{"compound": "GaAuCu6", "space_group": "No. 187", "method": "DFT (r2SCAN)", "nearest-neighbour Cu–Cu distance [Å]": 2.52, "distance between the nearest copper and gold atoms [Å]": 2.62, "distance between the nearest copper and gallium atoms [Å]": 2.62}
{"compound": "MnNbGe", "space_group": "No. 189", "method": "DFT (r2SCAN)", "maximum local magnetic moment [μB]": 3.28, "spontaneous magnetization [T]": 0.00, "modulus of the electron spin polarization P(EF) [%]": 0.00, "FM stabilisation energy against the most favourable competing order [meV per magnetic atom]": -38}
{"compound": "ZrS2", "space_group": "No. 166", "method": "r²SCAN+rVV10 and r²SCAN", "Fröhlich coupling constant α for electrons": 1.32, "polaron binding energy E_pol (electron) [meV]": 52, "effective mass of the electron polaron [m_e]": 0.68, "αh": 1.70, "polaron binding energy for holes [meV]": 69, "polaronic hole mass [m_e]": 1.3}
{"compound": "Ti10GaSb5", "space_group": "I422", "method": "DFT (r2SCAN)", "EFG tensor eigenvalue Vzz for Ga [×10²¹ V/m²]": 8.30, "ηQ(Ga)": 0.00, "Ga quadrupolar coupling constant CQ (absolute value) [MHz]": 34.3, "position of the highest-frequency peak in the gallium NQR spectrum [MHz]": 17.2}
{"compound": "CuFe8", "space_group": "No. 139", "method": "DFT (r2SCAN)", "logarithmic volume derivative of the magnetic moment": 0.49, "B [GPa]": 176}
{"compound": "Pmmn RuB2(110) on Fddd InOF(100)", "method": "r²SCAN+rVV10", "remark": "this method failed a lab check: work of separation", "work of separation [J m⁻²]": 1.94}
{"compound": "Au4FeSc", "space_group": "No. 123", "method": "DFT (r2SCAN)", "remark": "doubtful: the run may have ended in a false, metastable or unconverged electronic or spin state", "magnetic moment [Bohr magnetons per atom]": 0.57}
{"compound": "Bi2Sb4O8Se", "space_group": "P-1", "system": "on the lattice of Bi2Sb4O8S", "method": "DD-r²SCANH+SOC", "theoretical lowest direct bandgap [eV]": 3.007}
{"compound": "Pb6B10O21", "space_group": "No. 2", "system": "B-site Si, 2i site at (0.44, 0.57, 0.8), under the growth conditions most favorable for the defect", "method": "r²SCAN with HSE06 band edges", "formation energy (EF = Eg/2) [eV]": 0.84}
{"compound": "C2F3N", "space_group": "P21/c", "system": "at 1.5 GPa", "method": "DFT (LDA)", "electron effective mass [m_e]": 2.33}
{"compound": "Sr11C2N10", "space_group": "No. 136", "method": "DFT (r2SCAN)", "distance between the nearest carbon and nitrogen atoms [Å]": 1.23, "distance between the nearest strontium and nitrogen atoms [Å]": 2.45}
{"compound": "La2Nb3O8S2", "space_group": "Pnnm", "method": "DFT (r2SCAN)", "⟨q_Bader⟩(La) [e]": 2.19, "⟨q_Bader⟩(Nb) [e]": 2.61, "⟨q_Bader⟩(O) [e]": -1.24, "⟨q_Bader⟩(S) [e]": -1.13}
{"compound": "ZnAg2GeSSe3", "space_group": "No. 8", "method": "PET-OMAD-S+D3(BJ) (machine-learned potential)", "arithmetic mean of the Voigt and Reuss shear moduli [GPa]": 17.36, "Young's modulus (Voigt–Reuss–Hill average) [GPa]": 47.84, "Poisson's ratio from the Hill-averaged bulk and shear moduli": 0.378, "speed of sound (longitudinal, polycrystalline) [km/s]": 3.930, "transverse acoustic velocity vT in polycrystalline form [km/s]": 1.739, "Debye temperature from elastic constants [K]": 206.9}
{"compound": "Fm-3m BaO(100) on Pm-3m LaAlO3(100)", "method": "r²SCAN+rVV10", "work of separation [J m⁻²]": 2.71, "shortest nearest-neighbour distance across the interface [Å]": 1.86, "dipole-induced potential shift at the interface [eV]": -2.58}
{"compound": "Ni5CrP6O24", "space_group": "No. 146", "method": "r²SCAN+U shifted to the HSE06 gap", "ordinary-ray index of refraction at a wavelength of 589 nm": 0.99, "refractive index nc at 589 nm": 1.00}
{"compound": "orthorhombic AuSn4 (010) deposited on cubic PbTe (100)", "method": "r²SCAN+rVV10", "remark": "this method failed a lab check: work of separation", "work of separation [J m⁻²]": 0.55}
{"compound": "KCl", "experiment": "band gap = 8.4 eV (rocksalt)", "method": "PBE0", "theoretical electronic band gap [eV]": 7.16}
{"compound": "MgCeS3", "space_group": "No. 11", "method": "DFT (r2SCAN)", "Ce 5d orbital occupancy per atom": 2.1, "Ce 4f orbital occupancy per atom": 1.0, "occupied Ce 4f band center relative to the valence band maximum [eV]": -1.64, "S 3p orbital occupancy per atom": 4.8, "occupied S 3p band center relative to the valence band maximum [eV]": -2.62}
{"compound": "double perovskite WCoCa2O6", "method": "r²SCAN+U", "Co 3d orbital occupancy per atom": 7.2, "occupied Co 3d band center relative to the valence band maximum [eV]": -2.52, "W 5d orbital occupancy per atom": 3.0, "occupied W 5d band center relative to the valence band maximum [eV]": -4.91, "O 2p orbital occupancy per atom": 5.1, "occupied O 2p band center relative to the valence band maximum [eV]": -2.95}
{"compound": "AlHg2CuS4", "space_group": "No. 82", "method": "r²SCAN+rVV10", "lattice thermal conductivity κa at 300 K from r2SCAN BTE calculations [W/(m·K)]": 0.75, "lattice thermal conductivity along the b axis at 300 K (BTE, r2SCAN) [W/(m·K)]": 0.75, "lattice contribution to the c-axis thermal conductivity at 300 K from Boltzmann transport theory at the r2SCAN level [W/(m·K)]": 0.76, "thermal-conductivity-weighted median phonon mean free path at 300 K from r2SCAN BTE calculations [nm]": 19.2, "isotopically pure average lattice thermal conductivity at 300 K (r2SCAN, BTE) [W/(m·K)]": 0.76, "four-phonon contribution to the total scattering rate of heat-carrying phonons at 300 K (BTE, r2SCAN) [%]": 41.5}
{"compound": "amorphous Ge–Te (39 at.% Ge and 61 at.% Te)", "method": "r²SCAN+rVV10", "remark": "a learned potential made the glass; its conductivities tend to be high", "minimum thermal conductivity at 300 K (Cahill-Pohl model) [W/(m·K)]": 0.28, "Cahill-Pohl minimum thermal conductivity at high temperature [W/(m·K)]": 0.29, "longitudinal sound velocity vl [km/s]": 2.47, "S-wave velocity [km/s]": 1.37}
{"compound": "AlRhTiMg", "space_group": "No. 216", "method": "DFT (r2SCAN)", "remark": "signs depend on the cell's orientation", "electronic contribution to the Pockels coefficient r41 [pm/V]": -0.47}
{"compound": "NiIrRaSe6", "space_group": "No. 149", "system": "in the RaIrPtSe6 lattice", "method": "DFT (r2SCAN)", "density of states N(E) averaged over approximately EF ± 0.2 eV [states/eV per atom]": 0.542}
{"compound": "Y3CuGeSe7", "space_group": "P63", "system": "Ge vacancy", "method": "hybrid DFT (HSE06)", "E(2−/4−) - E_VBM [eV]": 1.50, "E_CBM - E(2−/4−) [eV]": 0.56}